Calculated properties

PET-MAD-S 1.6 (machine-learned potential) predicts that BaGaPtSr in R3m (at 2 GPa) has a lowest zone-center optical phonon frequency (negative if imaginary) of 60.37 cm-1.
DFT-LDA predicts that AsIn3S2 in Immm has an electronic density of states near the Fermi level (within about 0.2 eV) of 0.268 states/eV per atom.